DFT results

## Ce3ZnS6 in Cmc21
HSE06 hybrid DFT results
theoretical band gap: 1.3 eV

## NiTiGe in P$\bar{6}$2m
HSEsol results
theoretical band gap: 0.0 eV

## C$_{3}$H$_{5}$N$_{9}$ in P$\bar{1}$, +2% biaxial strain in the (001) plane
HISS results
theoretical band gap: 5.2 eV

## SnPd$_{2}$Cu in Fm$\bar{3}$m, on the lattice of HfPd2Sn
DFT (PBEsol) results
theoretical band gap: 0.0 eV

## AlFrO$_{2}$ in Fd$\bar{3}$m
DFT (PBEsol) results
theoretical band gap: 3.9 eV

## Cu$_{3}$TlS$_{2}$ in C2/m
HSE06 hybrid DFT results
theoretical band gap: 1.1 eV

## TaRh in Pmma, on the lattice of MoRh
HISS results
theoretical band gap: 0.0 eV
experiment: unstrained TaRh (phase not stated): band gap 0 eV (a metal, no gap)

## Al$_{2}$GaInSb$_{3}$As in Cm
HSE06 hybrid DFT results
theoretical band gap: 0.6 eV

## AlGa$_{2}$InO$_{6}$ in Pna2$_{1}$
r2SCAN meta-GGA results
theoretical band gap: 3.1 eV

## CuRuHf$_{2}$ in Fm$\bar{3}$m, +0.8% uniaxial strain along [110]
optB88-vdW results
theoretical band gap: 0.0 eV

## In$_{4}$CdI$_{6}$ in P4/mnc
HSE06 hybrid DFT results
theoretical band gap: 1.9 eV

## TiLi$_{2}$F$_{6}$ in P4$_{2}$/mnm, at 3 GPa
GW (G0W0 from HSE06) results
theoretical band gap: 9.6 eV

## MnSrRbBr$_{5}$ in C2/c
HSE06 hybrid DFT results
theoretical band gap: 5.0 eV

## Ni$_{4}$TiZrHfAs$_{3}$P in Pm
PBEsol+DMFT results
theoretical band gap: 0.0 eV

## GdDyO$_{3}$ in Ia$\bar{3}$, random solid solution
HSE06 hybrid DFT results
remark: 4f levels left out
theoretical band gap: 5.3 eV

## Tb$_{2}$SrS$_{4}$ in Pnma
r2SCAN meta-GGA results
remark: 4f levels left out
theoretical band gap: 2.2 eV
experiment: band gap 2.88 eV (orthorhombic)

## Ni$_{3}$Mn in R$\bar{3}$m
HSE12 results
theoretical band gap: 0.0 eV
experiment: Ni3Mn (ordered fcc, Pm-3m): band gap 0 eV (metallic, no gap)

## CdMg$_{3}$O$_{4}$ in Imm2, on the lattice of Mg3ZnO4
HSE06 hybrid DFT results
theoretical band gap: 3.6 eV

## TbCsGeS$_{4}$ in P2$_{1}$
HSE06 hybrid DFT results
remark: 4f levels left out
theoretical band gap: 3.5 eV

## HfSe$_{2}$ in Pnma
HSE06 hybrid DFT results
theoretical band gap: 0.8 eV
experiment: HfSe2 (phase not stated): band gap 1.13 eV (indirect, bulk)

## ReAg$_{2}$F$_{6}$ in P$\bar{3}$m1
AM05 results
theoretical band gap: 0.5 eV

## MnSr$_{4}$N$_{4}$ in P$\bar{1}$
HSE06 hybrid DFT results
theoretical band gap: 0.7 eV

## Fe$_{7}$Ba$_{2}$O$_{18}$ in P$\bar{1}$
HSE06 hybrid DFT results
theoretical band gap: 0.9 eV

## Ni6NAsBi2 in Fm-3m
PBEsol+DMFT results
theoretical band gap: 0.0 eV

## ZrTlNaCl$_{6}$ in P$\bar{3}$1c
HSE06 hybrid DFT results
theoretical band gap: 3.7 eV

## CdPbS$_{2}$ in I$\bar{4}$2d, on the lattice of PbZnS2
r2SCANh results
theoretical band gap: 2.1 eV

## Ga$_{4}$Re in Im$\bar{3}$m
r2SCAN meta-GGA results
theoretical band gap: 0.0 eV

## MoWBeMgN$_{4}$ in R3m
HSE06 hybrid DFT results
theoretical band gap: 0.7 eV

## K2Ca2SbP in P4mm
r2SCAN+rVV10 results
theoretical band gap: 1.9 eV

## MnLaFrSe$_{3}$ in Cmcm
r2SCAN+rVV10 results
theoretical band gap: 2.0 eV

## Al$_{6}$Co$_{5}$Li in Cmmm
r2SCAN meta-GGA results
theoretical band gap: 0.0 eV

## Mo2VC2 in R-3m
HSE06 hybrid DFT results
theoretical band gap: 0.0 eV